Calculated properties

tetragonal AgInS₂ by DFT-HSE06 → heat of formation -0.6 eV per atom
Br₆H₂W in C2/c by r²SCAN+U+rVV10 → average Bader charge of W 1.81 e, average Bader charge of H 0.19 e, average Bader charge of Br -0.37 e
Au₂Ca₂Pb (1 1 0) in P4/mbm, outermost layer half a layer of Ca, subsurface 2 Pb and, on the other side, outermost layer half a layer of Ca, subsurface Au by DFT-r2SCAN → average surface energy of the two slab faces 0.78 J m⁻², half the trace of the mean surface stress tensor (tensile positive) 1.0 N/m
CuGa₃Sb₂Te₂ in P4̄m2 by DFT-r2SCAN → lowest zone-center optical phonon frequency (negative if imaginary) 48.62 cm⁻¹, lattice thermal conductivity at 300 K, averaged over x, y and z 15.74 W/m-K, phonon thermal conductivity κ_ph in the plane normal to c at 300 K 16.87 W/m-K, mean phonon thermal conductivity κ_ph at 300 K, excluding phonon-isotope scattering 16.12 W/m-K
InMgRh₄Sc₂ in P4/mmm by DFT-r2SCAN → TCR at 300 K 0.37 % per K, resistivity ρ at T = 77 K 1.1 μΩ cm, 300 K resistivity of a 8 nm line along the most conductive of the three axes 23 μΩ cm, current-weighted electron mean free path at 300 K 24 nm, τ_Drude (300 K) 34 fs, electronic thermal conductivity κ_e at 300 K estimated using the Wiedemann-Franz law 95 W/m-K
Y3TaO7 in C2221 by Boltzmann equation in r²SCAN → relative coherence contribution to the lattice thermal conductivity at 300 K (BTE, r2SCAN) 26.95 %, max/min LTC anisotropy at 300 K (DFT-r2SCAN + BTE) 1.49, r2SCAN BTE phonon thermal conductivity κ_ph in the direction of poorest heat conduction at 300 K 2.12 W/m-K, average relative linewidth ⟨Γ/ω⟩ at 300 K from the r2SCAN phonon Boltzmann equation 4.24 %, orientationally averaged κ_lat at 300 K from r2SCAN 2.48 W/m-K
Mo₈V in I4/mmm, +2.4% (001) biaxial strain, out-of-plane dimension fixed by DFT-HSE06 → density of states N(E) averaged over approximately E_F ± 0.2 eV 0.432 states/eV per atom
CrSe₆Ta₃ in P6₃22 by DFT-r2SCAN → volume 20 Å3/atom
Ca2Pt3As in R-3m by DFT-r2SCAN → perceptual lightness L* 83, redness (a*) -1, b* coordinate in CIELAB colour space 4, C* (CIELAB color) 4
Al₂H₂Sr in P3̄m1, p-type transport by HSE06 with spin–orbit coupling → thermopower at 900 K for a doping level of 1e+18 cm⁻³ -34 μV/K, thermopower at 900 K for a doping level of 1e+19 cm⁻³ -31 μV/K, thermopower at 900 K for a doping level of 1e+20 cm⁻³ 0 μV/K, thermopower at 900 K for a doping level of 1e+21 cm⁻³ 49 μV/K
BaF₅Ga in P2₁2₁2₁, point defect Mg_Ga, at the defect's most favorable μ limit by r²SCAN with HSE06 band edges (remark: further charges may be stable) → defect formation energy of the -1 charge state for E_F at the valence band edge 3.29 eV
La3Te4 in I-43d by PBEsol with spin–orbit coupling → plasma frequency 2.1 eV, r.m.s. band velocity at the Fermi level 0.23 ×10⁶ m/s, logarithmic moment ω_ln of the Eliashberg function 10 meV, α²F(ω)/ω-weighted RMS phonon energy 11 meV, EPC constant λ × second moment of the phonon energy ⟨ω²⟩ 79 meV², phonon energy at which the cumulative electron-phonon coupling λ(ω) reaches half its total 10 meV